Simulation summary

At the DFT-PBEsol level, Y3AlO6 [R3] (at 6 GPa) shows a static relative permittivity of 15.5.

According to DFT-PBEsol, Na4BaAs2 [R-3m] (remark: doubtful) has a static relative permittivity of 23.3.

According to DFT-PBEsol, CuCNTe [P6_3mc] has a static relative permittivity of 6.0.

According to r²SCAN+U and HSE06, Sc3CrO6 [R-3] has a static relative permittivity of 13.0.